DFT results

Compound & Space group & System & Theory & Remark & Result \\
\hline
Sr2SnS4 & Cmmm & - & r2SCAN+rVV10 shifted to the HSE06 gap & - & long-wavelength limit of the optical refractive index n∞ 2.20; high-frequency relative permittivity 4.83; index of refraction at 589 nm 2.39; birefringence in the long-wavelength limit 0.098; optical anisotropy Δn (589 nm) 0.063; direct absorption edge (α = 1 μm⁻¹) 2.15 eV \\
dicobalt carbide & Pnnm & uniaxially strained by -1.2% along [100] & r2SCAN+rVV10 & - & near-Fermi-level density of states (DOS, window half-width ≈ 0.2 eV) 0.850 states/eV per atom; elastic strain energy 0.941 meV/atom; uniaxial stress (+ tensile, − compressive) -2.772 GPa \\
(010) Y4TiO4Se4 surface & C2/m & terminated by Se (out of Y4TiO4Se4), with Y4TiO4Se3 (out of Y4TiO4Se4) and Y4TiO4Se4 beneath, from the bulk band edges & r²SCAN & - & surface ionization energy 5.75 eV \\
non-crystalline Si0.75Ca0.25Ox & - & - & r2SCAN+rVV10 & a learned potential made the glass & density 2.55 g cm⁻³ \\
Co2Ni5 & C2/c & - & r²SCAN & - & density 9.23 g cm⁻³; E_coh 4.66 eV/atom; DOS at the Fermi level 1.10 per eV per atom \\
MoCoP & Pnma & - & r²SCAN & - & heat of formation -0.56 eV/atom \\
NiIr3 & I4/mmm & - & r²SCAN & - & saturation magnetization 0.39 T; Fermi-level spin polarization -3 % \\
MgInMoF6 & P-31c & - & r2SCAN+U & - & compression modulus 38 GPa \\
K3CeDy3S8 & R-3m & - & r2SCAN+rVV10 & - & in-plane (ab) hole effective mass 0.94 m_0; hole effective mass along c 12 m_0 \\
CaPaV2O8 & I-4m2 & - & r²SCAN & - & average volume of calcium atoms by Bader partitioning 11.2 Å³; average volume of protactinium atoms by Bader partitioning 15.3 Å³; average volume of vanadium atoms by Bader partitioning 7.8 Å³; average volume of oxygen atoms by Bader partitioning 15.0 Å³ \\
K2AuBr2Cl2 & Fmmm & - & r2SCAN+rVV10 & - & minimum gold–chlorine bond distance d_min 2.42 angstrom; minimum gold–bromine bond distance d_min 2.60 angstrom; minimum potassium–chlorine bond distance d_min 3.16 angstrom \\
ZnNiCoF6 & P-31c & - & r2SCAN+U & - & vibrational free energy at 50 K 51 meV/atom; vibrational free energy at 100 K 49 meV/atom; vibrational free energy at 200 K 38 meV/atom; vibrational free energy at 298 K 19 meV/atom; vibrational free energy at 600 K -80 meV/atom; vibrational free energy at 1000 K -268 meV/atom \\